- Hf2Ru5Ga2 (No. 63): r2SCAN (remark: the magnetic order is undecided) magnetic moment 0.54 μB per formula unit
- Mn2PdF6 (No. 162): r2SCAN+U magnetic moment 8.00 μB per formula unit
- Pt4Te3Br4 (P-1): HSE06+D3 magnetic moment 0.00 μB per formula unit
- GdSn2 (No. 63): PBEsol+U+SOC (remark: other calculations of this phase find no net moment) magnetic moment 7.11 μB per formula unit